Simulation summary

C7H16N2O9 in #18 by r²SCAN+rVV10 => electron effective mass along c 3.5 m0, electron effective mass along a 9.8 m0
(H5O2)(BF4) in #14 by r²SCAN+rVV10 => electron effective mass at 2° from the normal to the bc plane 0.61 m0, electron effective mass perpendicular to that direction 0.60 m0
EuCO3 in #62 by r2SCAN => electron effective mass along a 1.0 m0, effective mass of electrons along the crystallographic b axis 1.1 m0, electron effective mass along c 1.2 m0
In2Nb3Cl9 in C2/m by r2SCAN => effective mass of electrons at an angle of 13° to the crystallographic c axis 9.9 m0, effective mass of electrons along the crystallographic b axis 20 m0, electron effective mass at 13° from the normal to the bc plane 29 m0
RbTl2TaSe4 in #121 by r²SCAN+rVV10 => electron effective mass in the ab plane 1.5 m0, electron effective mass along c 1.3 m0
NbOI3 in C2 by r²SCAN+rVV10 => electron effective mass at 8° from c* 2.3 m0, effective mass of electrons along the crystallographic b axis 7.3 m0, me* at 8° from a 16 m0
Rb3Cu5O4 in #14 by r2SCAN => effective mass of electrons along the crystallographic b axis 0.95 m0, conduction-band effective mass at 23° from [101] 2.1 m0, conduction-band effective mass at 2° from [10−1] 2.7 m0
C12H8Br2N4Ni in #43 by r²SCAN+rVV10 => electron effective mass along c 1.2 m0
Aurivillius-phase BaBi2Nb2O9 by r2SCAN => electron effective mass in the ab plane 0.31 m0
Li5Cr2V3O10 in #2 by r²SCAN+U => effective mass of electrons along the crystallographic b axis 16 m0
Gd(IO3)3 in #14 by r2SCAN => conduction-band effective mass at 17° from [101] 3.0 m0, effective mass of electrons along the crystallographic b axis 3.4 m0, conduction-band effective mass at 17° from [10−1] 6.2 m0
KInPu2Cl8 in P2/m by r²SCAN+rVV10 => electron effective mass perpendicular to the bc plane 9.8 m0, effective mass of electrons along the crystallographic b axis 11 m0